Calculations on La8RuAl2 (space group C2/m) with DFT (r2SCAN) yield a CIE 1976 lightness of 82, a CIELAB a* (+ red, − green) of 0.00, a CIELAB yellow-blue coordinate b* of -1 and a CIELAB chroma of 1.
Calculations on AgGe5Te6 (space group C2/m) with r2SCAN+rVV10 yield a CIE 1976 lightness of 88, a CIELAB a* (+ red, − green) of 0.00, a CIELAB yellow-blue coordinate b* of -3 and a CIELAB chroma of 3.
Calculations on ScPd2Zn3 (space group P6/mmm) with DFT (r2SCAN) yield a CIE 1976 lightness of 74, a CIELAB a* (+ red, − green) of 10, a CIELAB yellow-blue coordinate b* of 1 and a CIELAB chroma of 10.
With DFT (r2SCAN), we obtain for Ti4PdN2 (space group Cmcm) a CIE 1976 lightness of 76, a CIELAB a* (+ red, − green) of 2, a CIELAB yellow-blue coordinate b* of 2 and a CIELAB chroma of 3.
Calculations on LaMg2Ga2 (space group P4/mmm) with DFT (r2SCAN) yield a CIE 1976 lightness of 79, a CIELAB a* (+ red, − green) of 4, a CIELAB yellow-blue coordinate b* of 2 and a CIELAB chroma of 4.
Calculations on Ca2ScNi7P3 (space group I-4m2) with DFT (r2SCAN) yield a CIE 1976 lightness of 76, a CIELAB a* (+ red, − green) of 1, a CIELAB yellow-blue coordinate b* of 2 and a CIELAB chroma of 2.
With DFT (r2SCAN), we obtain for Hf4Rh5In (space group P4/mmm) a CIE 1976 lightness of 69, a CIELAB a* (+ red, − green) of 4, a CIELAB yellow-blue coordinate b* of 2 and a CIELAB chroma of 4.
Calculations on EuNpP2 (space group R-3m) with DFT (r2SCAN) yield a CIE 1976 lightness of 64 and a CIELAB a* (+ red, − green) of 3.
With DFT (r2SCAN), we obtain for Zr2Ni2Zn (space group P4/mbm) a CIE 1976 lightness of 78, a CIELAB a* (+ red, − green) of -2, a CIELAB yellow-blue coordinate b* of 2 and a CIELAB chroma of 3.
With DFT (r2SCAN), we obtain for NiGeTe (space group Pmn21) a CIE 1976 lightness of 82, a CIELAB a* (+ red, − green) of 0.00, a CIELAB yellow-blue coordinate b* of 0.00 and a CIELAB chroma of 0.00.
Calculations on LaCu4Ga (space group Cmmm) with DFT (r2SCAN) yield a CIE 1976 lightness of 79, a CIELAB a* (+ red, − green) of 10, a CIELAB yellow-blue coordinate b* of 9 and a CIELAB chroma of 13.
With DFT (r2SCAN), we obtain for Y2AuAl2 (space group P4/mbm) a CIE 1976 lightness of 75, a CIELAB a* (+ red, − green) of 4, a CIELAB yellow-blue coordinate b* of 0.00 and a CIELAB chroma of 4.
Calculations on Ba2Sr2Au (space group P4/mmm) with DFT (r2SCAN) yield a CIE 1976 lightness of 81, a CIELAB a* (+ red, − green) of 5, a CIELAB yellow-blue coordinate b* of 8 and a CIELAB chroma of 9.
With DFT (r2SCAN), we obtain for Ba3PdAu (space group C2/m) a CIE 1976 lightness of 67, a CIELAB a* (+ red, − green) of 2, a CIELAB yellow-blue coordinate b* of 0.00 and a CIELAB chroma of 2.
With DFT (r2SCAN), we obtain for Sc5NiPd4 (space group P4/mmm) a CIE 1976 lightness of 70, a CIELAB a* (+ red, − green) of 7, a CIELAB yellow-blue coordinate b* of 20 and a CIELAB chroma of 21.
Calculations on BaMgRhSi (space group P4/nmm) with DFT (r2SCAN) yield a CIE 1976 lightness of 72, a CIELAB a* (+ red, − green) of 4, a CIELAB yellow-blue coordinate b* of 5 and a CIELAB chroma of 6.
Calculations on TiTaRh2 (space group P4/mmm) with DFT (r2SCAN) yield a CIE 1976 lightness of 79, a CIELAB a* (+ red, − green) of -2, a CIELAB yellow-blue coordinate b* of 1 and a CIELAB chroma of 2.
Calculations on Sm2Tl (space group Pmmn) with DFT (r2SCAN) yield a CIE 1976 lightness of 76, a CIELAB a* (+ red, − green) of -1, a CIELAB yellow-blue coordinate b* of 4 and a CIELAB chroma of 4.
Calculations on Ta3NbOs2 (space group Cmmm) with DFT (r2SCAN) yield a CIE 1976 lightness of 81, a CIELAB a* (+ red, − green) of 0.00, a CIELAB yellow-blue coordinate b* of 3 and a CIELAB chroma of 3.
With DFT (r2SCAN), we obtain for Au2ZnGa8 (space group C2/m) a CIE 1976 lightness of 89, a CIELAB a* (+ red, − green) of -1, a CIELAB yellow-blue coordinate b* of 0.00 and a CIELAB chroma of 1.
Calculations on Pd6BP (space group R-3) with DFT (r2SCAN) yield a CIE 1976 lightness of 76, a CIELAB a* (+ red, − green) of 1, a CIELAB yellow-blue coordinate b* of 3 and a CIELAB chroma of 4.
With DFT (r2SCAN), we obtain for YSc2Mg (space group P4/mmm) a CIE 1976 lightness of 80, a CIELAB a* (+ red, − green) of -1, a CIELAB yellow-blue coordinate b* of 3 and a CIELAB chroma of 3.
Calculations on Sr2MgRh4As3 (space group P-4m2) with DFT (r2SCAN) yield a CIE 1976 lightness of 78, a CIELAB a* (+ red, − green) of -2, a CIELAB yellow-blue coordinate b* of 6 and a CIELAB chroma of 7.
Calculations on LiPb2SbS4 (space group Imma) with DFT (r2SCAN) yield a CIE 1976 lightness of 75, a CIELAB a* (+ red, − green) of -3, a CIELAB yellow-blue coordinate b* of 2 and a CIELAB chroma of 4.
With DFT (r2SCAN), we obtain for SrCaNi2P2 (space group P-3m1) a CIE 1976 lightness of 75, a CIELAB a* (+ red, − green) of -5, a CIELAB yellow-blue coordinate b* of 6 and a CIELAB chroma of 8.
With DFT (r2SCAN), we obtain for Sc8C3NS3 (space group R-3m) a CIE 1976 lightness of 65, a CIELAB a* (+ red, − green) of -4, a CIELAB yellow-blue coordinate b* of 1 and a CIELAB chroma of 4.
With DFT (r2SCAN), we obtain for AcAg2Ge2 (space group I4/mmm) a CIE 1976 lightness of 72, a CIELAB a* (+ red, − green) of 0.00, a CIELAB yellow-blue coordinate b* of -1 and a CIELAB chroma of 1.
With DFT (r2SCAN), we obtain for Ba2LaMg9 (space group R-3m) a CIE 1976 lightness of 79, a CIELAB a* (+ red, − green) of 6, a CIELAB yellow-blue coordinate b* of -4 and a CIELAB chroma of 7.
Calculations on CaIrGe2 (space group Cmcm) with DFT (r2SCAN) yield a CIE 1976 lightness of 72, a CIELAB a* (+ red, − green) of -3, a CIELAB yellow-blue coordinate b* of 3 and a CIELAB chroma of 4.
Calculations on YAu6Zn6 (space group P6/mmm) with DFT (r2SCAN) yield a CIE 1976 lightness of 87, a CIELAB a* (+ red, − green) of 1, a CIELAB yellow-blue coordinate b* of 6 and a CIELAB chroma of 6.
With DFT (r2SCAN), we obtain for Pd8CuSi2 (space group Immm) a CIE 1976 lightness of 82, a CIELAB a* (+ red, − green) of 1, a CIELAB yellow-blue coordinate b* of 4 and a CIELAB chroma of 4.
With DFT (r2SCAN), we obtain for Ca3Pt2In (space group Immm) a CIE 1976 lightness of 74, a CIELAB a* (+ red, − green) of -1, a CIELAB yellow-blue coordinate b* of 1 and a CIELAB chroma of 1.